crystal & symmetry & method & λ$_{ep}$⟨(ħω)²⟩ [meV²] & r2SCAN logarithmically averaged phonon energy ħω_log [meV] \\
\hline
Pt$_7$Sn$_2$Tm & I4/mmm & DFT-r2SCAN & 41.8 & 10.0 \\